Simulation summary

PBEsol gives Mg2Nb3O8 (space group C2/m) a conventional cell volume (Z = 2) of 303.0 Å³. r²SCAN+rVV10 gives Ge2STe (space group Amm2, orthorhombic) a volume of the conventional unit cell of 191.9 Å³ and a number of atoms in the cell of 8.